Simulation summary

Crystal & Symmetry & Functional & Remark & CdTiO3–CdSnO3 mixing energy (R-3 endmembers as reference) [meV atom⁻¹] \\
\hline
Cd2 O6 Sn1 Ti1 & R3, no. 146 & DFT (r2SCAN) & doubtful: it includes the strain energy of another functional's geometry & 25.06 \\